DFT results

[r2SCAN+rVV10] KLaOs4P4 [Cmmm]: volumetric mass density = 9.61 g/cm³, E_compound − E_competing phases = 27 meV per atom, E_coh per atom = 6.01 eV/atom, D(EF) = 0.35 per eV per atom
[DFT-r2SCAN] KBaScGe2O7 [P-1]: volumetric mass density = 4.61 g/cm³, E_compound − E_competing phases = 11 meV per atom, E_coh per atom = 5.46 eV/atom
[DFT-PBE] GdGa2 [P63/mmc]: volumetric mass density = 7.57 g/cm³, E_coh per atom = 3.63 eV/atom, D(EF) = 0.48 per eV per atom
[DFT-r2SCAN] KBiO2 [Cm]: volumetric mass density = 6.50 g/cm³, E_compound − E_competing phases = 117 meV per atom, E_coh per atom = 3.58 eV/atom
[DFT-PBE] RhIrIn2 [P4/mmm]: volumetric mass density = 12.75 g/cm³, E_compound − E_competing phases = 41 meV per atom, E_coh per atom = 4.64 eV/atom, D(EF) = 0.33 per eV per atom
[DFT-PBE] BaZr6S8 [R-3]: volumetric mass density = 4.30 g/cm³, E_coh per atom = 5.74 eV/atom, D(EF) = 1.01 per eV per atom
[DFT-PBEsol] AgCuPt [F-43m]: volumetric mass density = 12.53 g/cm³, average nearest-neighbor distance = 2.508 Å, lattice parameter along the a axis = 5.792 Å, mean distance d_avg of the 4 nearest atoms from the Pt site = 2.508 Å
[DFT-r2SCAN] Rb2Cu2ZrS4 [P42/mcm]: volumetric mass density = 3.91 g/cm³, E_compound − E_competing phases = 50 meV per atom, E_coh per atom = 4.22 eV/atom
[DFT-r2SCAN] Ba2CdAs2 [Ibam]: volumetric mass density = 5.42 g/cm³, E_compound − E_competing phases = 37 meV per atom, E_coh per atom = 3.30 eV/atom
[DFT-r2SCAN] K2Zr11NbTe8 [Cmmm]: volumetric mass density = 5.78 g/cm³, E_compound − E_competing phases = 8 meV per atom
[r2SCAN+U] CoPO4·H2O [C2/c], without spin polarization: volumetric mass density = 3.74 g/cm³
[DFT-r2SCAN] HfTc2Sb [Fm-3m]: volumetric mass density = 12.30 g/cm³, E_compound − E_competing phases = 24 meV per atom, D(EF) = 0.58 per eV per atom
[DFT-r2SCAN] CaHfN2 [R-3m]: volumetric mass density = 7.88 g/cm³, E_coh per atom = 6.32 eV/atom
[DFT-r2SCAN] Nb4CoBe [I422]: volumetric mass density = 8.06 g/cm³, E_coh per atom = 5.80 eV/atom, D(EF) = 0.853 per eV per atom
[DFT-r2SCAN] Rb2ZrF6 [P-3m1]: volumetric mass density = 4.03 g/cm³, E_compound − E_competing phases = -12 meV per atom, E_coh per atom = 5.04 eV/atom
[DFT-r2SCAN] Li8CoO6 [P63cm]: volumetric mass density = 2.52 g/cm³, E_compound − E_competing phases = 27 meV per atom, E_coh per atom = 4.15 eV/atom